DFT results

## Sr7GeN6 in Pbcn
r²SCAN results
magnetic moment: 0.00 μB per formula unit

## S5 Se5 V4 Zr1 in P3m1, No. 156
r²SCAN results
remark: another spin order may be lower
magnetic moment: 4.18 μB per formula unit

## L10 FePt
GGA-PBE results
magnetic moment: 3.22 μB per formula unit

## Ag3GaSiO5 in P3
r²SCAN results
magnetic moment: 0.00 μB per formula unit

## Au1 In3 Ni1 in P3m1, No. 156
r2SCAN+rVV10 results
magnetic moment: 0.00 μB per formula unit

## Cs2RbPu3F12 in R-3m
r2SCAN+U results
magnetic moment: 15.00 μB per formula unit

## F3 Rh1 Tl1 in Pm-3m, No. 221
r²SCAN results
magnetic moment: 1.0 μB per formula unit

## CsCl-type LiPb
r²SCAN results
magnetic moment: 0.00 μB per formula unit

## LaEuN2 in R-3m
r²SCAN results
magnetic moment: 6.0 μB per formula unit

## MnRh in Pm-3m
r²SCAN results
magnetic moment: 0.00 μB per formula unit

## Ca1 Mn1 Si1 in P4/nmm, No. 129
r2SCAN+rVV10 results
magnetic moment: 0.00 μB per formula unit

## Co3 Fe1 Si2 in C2/m, No. 12
GGA-PBEsol results
remark: another spin order may be lower
magnetic moment: 4.17 μB per formula unit